| compound | symmetry | functional | result |
|---|---|---|---|
| Y2NiCoO6 | R-3, No. 148 | r²SCAN+U | elastic stiffness constant C15 -30.5 GPa |
| Rb2Mg2InBr7 | I4/mmm, No. 139 | r²SCAN+rVV10 | Mg–Br nearest-neighbor distance 2.62 Å; Rb–Br nearest-neighbor distance 3.38 Å; In–Br nearest-neighbor distance 3.66 Å |
| Ba2Zr3S8 | C2/m, No. 12 | r²SCAN | E_form -2.03 eV per atom |
| C24H22O12P4Rb2 | P-1 | r²SCAN+rVV10 | E_hull 110 meV/atom; cohesive energy 5.16 eV per atom; density ρ 2.03 g cm⁻³ |